{"formula": "SnSe₂/HfNBr van der Waals heterostructure", "xc": "r2SCAN+rVV10 with HSE06 band edges", "CBO (SnSe₂ relative to HfNBr) [eV]": -1.036}
{"formula": "HfTiCl₆", "sg": "P-31c", "xc": "r2SCAN+U+rVV10", "electron DOS effective mass [m_0]": 8.3, "N_c at 300 K [cm⁻³]": 6e+20, "spacing of the two lowest conduction bands in the spin channel of the CBM [eV]": 0.00, "effective mass of holes [m_0]": 24, "density-of-states mass m_d* for holes [m_0]": 18, "valence band effective density of states N_v at 300 K [cm⁻³]": 1.9e+21}
{"formula": "Na₅Ni₂(CO₃)₂(PO₄)₂", "sg": "Pm", "xc": "r2SCAN+U", "energy above the convex hull [meV per atom]": 21, "ρ [g/cc]": 3.08}
{"formula": "Tl2CdSnO6", "sg": "R3", "xc": "r2SCAN shifted to the HSE06 gap", "long-wavelength refractive index": 2.32, "high-frequency relative permittivity": 5.38, "index of refraction n for 589 nm light": 2.57, "long-wavelength birefringence": 0.091, "Δn(589 nm)": 0.069, "threshold energy for direct absorption of 1 per micrometer [eV]": 1.60}
{"formula": "Cs₃B₃Se₁₀", "sg": "P-1", "xc": "HSE06 hybrid DFT", "computed minimum direct band gap [eV]": 2.88, "computed energy gap including spin-orbit interaction [eV]": 2.73}
{"formula": "Sr₃InAlSi₂", "sg": "Imm2", "xc": "r2SCAN meta-GGA", "fraction of daylight transmitted by a 10-nm-thick film [%]": 29, "spectral width of the hyperbolic regime [eV]": 0.33, "mean imaginary part of the interband dielectric function from 800 to 2500 nm": 8.4}
{"formula": "CuMnGaSe₃", "sg": "Cm", "xc": "r2SCAN meta-GGA", "mean vibrational wavenumber of the Cu sublattice [cm^-1]": 117, "mean vibrational wavenumber of the Mn sublattice [cm^-1]": 162, "mean vibrational wavenumber of the Ga sublattice [cm^-1]": 170, "mean vibrational wavenumber of the Se sublattice [cm^-1]": 155}
{"formula": "Zr4FeCo", "sg": "I422", "xc": "r2SCAN meta-GGA", "cell volume per atom [Å3/atom]": 18.7}
{"formula": "CrPt2In", "sg": "P4/mmm", "case": "-2.4% biaxial strain in the (001) plane", "xc": "r2SCAN meta-GGA", "computed VBM–CBM gap [eV]": 0.00}
{"formula": "Eu₃(BO₃)₂", "sg": "C2/c", "xc": "r2SCAN meta-GGA", "bulk modulus [GPa]": 87}
{"formula": "LaCd(110) [Pm-3m] on InGaSb₂(100) [P-4m2] [zincblende (110)]", "xc": "r2SCAN+rVV10", "remark": "this method failed a lab check: work of separation", "interfacial work of separation [J m-2]": 1.54}
{"formula": "Sc₄Au₃In", "sg": "R-3m", "case": "pressure: 4.5 GPa", "xc": "DFT (PBEsol)", "lowest q = 0 optical phonon frequency ν_opt (minus sign if imaginary) [cm^-1]": 30.76}
{"formula": "α-CeIr₂Si₂", "xc": "r2SCAN meta-GGA", "ħω_p (intraband, unscreened) [eV]": 1.82, "position of the lowest plasmon resonance [eV]": 16.96, "solar absorptance at zero transmittance [%]": 48, "fraction of daylight transmitted by a 10-nm-thick film [%]": 24, "mean imaginary part of the interband dielectric function from 800 to 2500 nm": 33}
{"formula": "Pd2Ag5Al", "sg": "Pbam", "xc": "r2SCAN meta-GGA", "average atomic basin volume of palladium from Bader analysis [Å3]": 19.1, "average atomic basin volume of silver from Bader analysis [Å3]": 16.6, "average atomic basin volume of aluminum from Bader analysis [Å3]": 8.4}
{"formula": "GaAs", "case": "complex formed by Be substituting for Ga and Si substituting for As (Be_{Ga}–Si_{As})", "xc": "HSE06 hybrid DFT", "remark": "shallow levels aren't counted", "highest stable q [e]": 0, "q_min (most negative stable charge) [e]": -2}
{"formula": "Zr₃AlO", "sg": "Cmcm", "xc": "r2SCAN with the coupling to phonons", "Sommerfeld constant from r2SCAN with any spin-orbit coupling correction included [mJ/(mol K²)]": 7.92}
{"formula": "Ga₆P₅As", "sg": "P-4m2", "xc": "r2SCAN meta-GGA", "cell volume per atom [Å3/atom]": 20.6}
{"formula": "Sc0.375Bi0.625VO4", "sg": "I41/amd", "case": "random alloy", "xc": "r2SCAN meta-GGA", "enthalpy of mixing [meV per atom]": 19.4, "ΔH_mix/[x(1 − x)] [eV per shared site]": 0.498, "ρ [g/cc]": 5.44, "unit-cell volume increase over the Vegard value [%]": 0.3}
{"formula": "hexagonal La₂O₃", "xc": "r2SCAN+D3", "C33 [GPa]": 134, "C44 [GPa]": 66.9, "C66 [GPa]": 43.6}
{"formula": "BaB₂SnO₆", "sg": "R-3", "case": "-1% equibiaxial strain in (0001)", "xc": "HSE06 hybrid DFT", "computed VBM–CBM gap [eV]": 5.73}
{"formula": "La₄N₂Se₃", "sg": "C2/c", "case": "electron carriers", "xc": "HSE06 + spin-orbit coupling", "maximum power factor divided by relaxation time at 300 K [×10¹⁰ W/(m K² s)]": 8.4, "maximum power factor divided by relaxation time at 600 K [×10¹⁰ W/(m K² s)]": 16, "maximum power factor divided by relaxation time at 900 K [×10¹⁰ W/(m K² s)]": 22}
{"formula": "Ti5Si3C", "sg": "P63/mcm", "case": "(10-10) surface", "xc": "DFT (PBEsol)", "E_vac − E_F [eV]": 4.59}
{"formula": "C14H14N4O4", "sg": "P-1", "xc": "r2SCAN+rVV10", "number of 2p electrons per carbon atom in filled states": 2.6, "VBM-referenced center of mass of the occupied C 2p partial DOS [eV]": -4.81, "number of 1s electrons per hydrogen atom in filled states": 0.6, "VBM-referenced center of mass of the occupied H 1s partial DOS [eV]": -5.48, "number of 2p electrons per oxygen atom in filled states": 4.6, "VBM-referenced center of mass of the occupied O 2p partial DOS [eV]": -3.26}
{"formula": "Hf2Pd3Cu2", "sg": "C2/m", "xc": "r2SCAN meta-GGA", "absolute value of the nuclear quadrupole coupling constant of copper [MHz]": 8.55, "maximum copper nuclear quadrupole resonance (NQR) frequency [MHz]": 4.56}
{"formula": "Sc3In3TiS8", "sg": "R-3m", "xc": "HSE06 hybrid DFT", "computed VBM–CBM gap [eV]": 0.32}
{"formula": "TaPt2Zn", "sg": "P4/mmm", "xc": "r2SCAN meta-GGA", "EFG asymmetry parameter η at the Ta site": 0.00, "EFG V_zz (Zn) [×10²¹ V/m²]": -0.07, "EFG asymmetry parameter η at the Zn site": 0.00}
{"formula": "Au₂Al", "sg": "Pnma", "case": "neutral Au vacancy (V_{Au}), 4c site (0.09, 0.25, 0.12), under Au-rich conditions", "xc": "r2SCAN meta-GGA", "formation energy before relaxation [eV]": 0.92}
{"formula": "C₁₄H₆CaCuN₂O₈", "sg": "P2₁/c", "xc": "r2SCAN+rVV10", "dE_g/dP [meV/GPa]": 2.0, "computed band-gap deformation potential dE_g/d ln V [eV]": -0.05, "computed derivative of the smallest direct gap with respect to ln V [eV]": 1.82, "bulk modulus B [GPa]": 23.5}
{"formula": "chalcopyrite MgSnP₂", "xc": "r2SCAN meta-GGA", "ρ [g/cc]": 3.41, "formation energy ΔE_cp relative to the most competing phases [meV per atom]": -9, "cohesion energy [eV atom⁻¹]": 3.35}
{"formula": "Au₃InGaSb", "sg": "P2₁/m", "xc": "r2SCAN meta-GGA", "DOS at E_F [per eV per atom]": 0.37}
{"formula": "Ag₂₄SeS₇F₈", "sg": "R3", "xc": "evGW0 from r2SCAN", "minimum direct band gap (evGW0) [eV]": 1.21}
{"formula": "TlAgTe(100) [Pnma] on Al₂O₃(01-12) [R-3c]", "xc": "r2SCAN+rVV10", "interfacial work of separation [J m-2]": 0.552, "smallest cross-interface atomic separation [angstrom]": 2.62, "interface dipole potential step ΔV [eV]": -0.505}